First-principles data

With DFT-PBE, we obtain for calcite-type ScBO3 a unit cell volume (hexagonal axes) of 307.6 Å³ and a number of atoms in the cell of 30.

Calculations on monoclinic GaBiO3 (Cm, No. 8) with MACE-MPA-0 (machine-learned potential) yield a unit cell volume of 137.5 Å³ and a number of formula units Z of 2.

Calculations on hexagonal Zn3Pd2Mg (P6/mmm, No. 191) with mBEEF yield a unit cell volume of 94.84 Å³ and a number of formula units Z of 1.

Calculations on tetragonal CoFeLaB2 (I-4m2, No. 119) with hybrid DFT (HSE06) yield a unit cell volume of 132.8 Å³, a number of formula units Z of 2 and a volume per atom of 13.28 Å³.

With PET-OMat-S (machine-learned potential), we obtain for tetragonal Al8CoFeTi2 (I4/mmm, No. 139) a unit cell volume of 347.5 Å³ and a number of formula units Z of 2.

With MACE-MPA-0 (machine-learned potential), we obtain for rhombohedral Ti2Hf3C2N3 (R3m, No. 160) a unit cell volume (hexagonal axes) of 333.8 Å³ and a number of formula units Z of 3.

Calculations on triclinic C23H25NO4 (P-1, No. 2) with PET-MAD-S 1.6+D3(BJ) (machine-learned potential) yield a unit cell volume of 988.0 Å³ and a number of formula units Z of 2.

With rev-vdW-DF2, we obtain for triclinic TiSnS2Se2 (P-1, No. 2) a unit cell volume of 135.3 Å³, a number of formula units Z of 1 and a volume per atom of 22.56 Å³.

With MACE-MPA-0 (machine-learned potential), we obtain for tetragonal CuFeHf2 (P4/mmm, No. 123) a unit cell volume of 65.09 Å³ and a number of atoms in the cell of 4.

Calculations on orthorhombic TaCa2RbO5 (Immm, No. 71) with hybrid DFT (HSE06) yield a unit cell volume of 263.6 Å³ and a number of atoms in the cell of 18.

With DFT-PBEsol, we obtain for tetragonal Al4Fe5Mn (P4/mmm, No. 123) a unit cell volume (10 atoms) of 112.7 Å³.

With r²SCAN+rVV10, we obtain for Sr2AsBr (R-3m) a unit cell volume (hexagonal axes, 12 atoms) of 390.4 Å³.